DFT results

ScZr3 (No. 123) by PBEsol -> formation energy per atom 0.03 eV/atom
α-SnWO4 by GW (G₀W₀@r2SCAN) -> theoretical band gap 2.60 eV [experiment: band gap = 1.7 eV (α, orthorhombic)]
YPt3(110)/InGa3N4(010) [wurtzite (11-20)] interface by r2SCAN+rVV10 (remark: this method failed a lab check: work of separation) -> work of interfacial separation 2.43 J/m²
Ti2PtAl3 (R-3m) by MACE-MPA-0 (machine-learned potential) -> mean atomic volume 15.5 A^3/atom